DFT results

Formula & Space group & System & Functional & Remark & Result \\
\hline
MoPt$_{6}$In & P4/mmm & - & r2SCAN meta-GGA & - & main component V$_{zz}$ of the EFG tensor at Mo -2.58 ×10²¹ V/m²; molybdenum electric field gradient (EFG) asymmetry parameter 0.00; magnitude of C$_{Q}$(Mo) 1.37 MHz; highest Mo NQR frequency 0.411 MHz; main component V$_{zz}$ of the EFG tensor at In 1.92 ×10²¹ V/m²; indium electric field gradient (EFG) asymmetry parameter 0.00 \\
zinc bis(trifluoromethylsulfonyl)imide (ZnC$_{4}$N$_{2}$S$_{4}$O$_{8}$F$_{12}$) & P2$_{1}$/c & (10$\bar{1}$) facet, outermost layer F (out of OF), subsurface F (out of NF), C, F, O, SF, O, N (out of NF), CF, O (out of OF), F, O, S, Zn, S, O, F, OF, CF, NF, C, O, F, SF, O, O, SF, F, O, C, NF, CF, OF and F, from the bulk band edges & r²SCAN+rVV10 & - & valence band maximum below the vacuum level 8.21 eV \\
Cu$_{2}$InAlS$_{4}$ & I$\bar{4}$ & - & r2SCAN meta-GGA & signs depend on the cell's orientation & clamped-ion electro-optic coefficient r$_{51}$ 1.29 pm/V; clamped-ion electro-optic coefficient r$_{13}$ 1.28 pm/V; clamped-ion electro-optic coefficient r$_{41}$ -0.19 pm/V; clamped-ion electro-optic coefficient r$_{63}$ -0.18 pm/V \\
Sc$_{2}$Ir$_{3}$Ge & R$\bar{3}$m & - & r2SCAN meta-GGA & - & enthalpy of formation -0.88 eV/atom \\
Rb$_{3}$AuH$_{4}$ & Pmmn & - & r2SCAN meta-GGA & - & elastic constant C$_{11}$ 31.5 GPa; elastic constant C$_{12}$ 11.8 GPa; elastic constant C$_{13}$ 8.6 GPa; elastic constant C$_{22}$ 36.6 GPa; elastic constant C$_{23}$ 11.9 GPa; elastic constant C$_{33}$ 30.6 GPa \\
Ag$_{14}$MnAu & P$\bar{1}$ & - & PET-OMat-S (machine-learned potential) & - & Hill shear modulus 22.87 GPa; Hill-averaged Young's modulus 63.11 GPa; largest normal-mode wavenumber at the simulation cell's Brillouin-zone center 162.9 cm⁻¹; mixing energy relative to Ag$_{7}$Au and Ag$_{7}$Mn in the C2/m structure -8.874 meV per atom; Hill-averaged Poisson ratio 0.380; longitudinal wave speed c$_{L}$ in a polycrystal 3.381 km/s \\
Sc$_{6}$Sn$_{2}$O & P$\bar{3}$m1 & - & r2SCAN meta-GGA & - & bulk modulus B 85 GPa \\
Sr$_{6}$Nb$_{2}$O$_{11}$ & P1 & - & r²SCANh & - & static k value 15.8 \\
Pd$_{4}$InSb & Pnma & - & r2SCAN meta-GGA & - & avg. Bader charge (Pd) -0.31 e; avg. Bader charge (In) 0.67 e; avg. Bader charge (Sb) 0.57 e \\
NaBa$_{2}$ReN$_{4}$ & P2$_{1}$/m & - & r2SCAN meta-GGA & - & elastic constant C$_{44}$ 35.4 GPa; elastic constant C$_{55}$ 30.5 GPa; elastic constant C$_{66}$ 13.5 GPa; elastic constant C$_{15}$ -4.3 GPa; elastic constant C$_{25}$ -4.7 GPa; elastic constant C$_{35}$ -20.1 GPa \\
ZrTi$_{2}$O$_{5}$ & P2$_{1}$/c & - & r²SCAN+U & - & computed minimum direct energy gap 1.10 eV \\
Bi$_{3}$O$_{2}$Se$_{3}$ & I4/mmm & - & r²SCAN+rVV10 & - & volume 22.6 Å³ per atom \\